Simulation summary

[r2SCAN with HSE06 band edges] alpha-Si3N4 (P31c), sulfur-for-nitrogen substitution, 6c lattice site at (0.0, 0.69, 0.04) in reduced coordinates: number of unpaired electrons in the +1 charge state = 0.00, number of unpaired electrons in the -1 charge state = 0.00, number of unpaired electrons in the -2 charge state = 1, number of unpaired electrons in the -3 charge state = 0.00